Crystal	Symmetry	Method	Sizes of the largest moments within atomic spheres (Mn) [μB]	Sizes of the largest moments within atomic spheres (Ag) [μB]
NaAg2MnBr6	R3	HSE06	4.55	0.17